[GGA-PBEsol] La3CuO6 (No. 10) (remark: doubtful): average electron effective mass = 2.57 m_e
[GGA-PBEsol] BaMn2F6 (No. 162): average electron effective mass = 0.53 m_e
[r²SCAN] Ba2ZnRhO6 (No. 225): average electron effective mass = 1.80 m_e
[LDA] SbSeCl (R-3m), sheet, 1 layer: average electron effective mass = 0.19 m_e
[mTASK] BeCd2Zn3Te6 (P3m1): average electron effective mass = 0.16 m_e
[r2SCAN+rVV10] Cs2SrYbSb2 (No. 115): average electron effective mass = 0.34 m_e
[AM05] YGaOSe2 (P4/nmm): average electron effective mass = 0.77 m_e
[r²SCAN] HgIn4P4Se (No. 160): average electron effective mass = 0.06 m_e
[r²SCAN] KNaEuTaO5 (No. 129): average electron effective mass = 13.00 m_e
[r²SCAN] RbLi3Cd4F12 (No. 204): average electron effective mass = 0.54 m_e
[r²SCAN] CuCoS2 (No. 11): average electron effective mass = 0.56 m_e
[r2SCAN+rVV10] C11H13N3O9Zn (No. 2): average electron effective mass = 8.00 m_e
[mBEEF] Sr2ZrPbO6 (No. 14): average electron effective mass = 0.47 m_e
[r2SCAN+rVV10] In2Mo3O12 (No. 167): average electron effective mass = 7.87 m_e
[HSE] Ba4Ir3O10 (No. 64): average electron effective mass = 3.40 m_e
[r2SCAN+rVV10] Cs2CdBr4 (No. 62): average electron effective mass = 0.44 m_e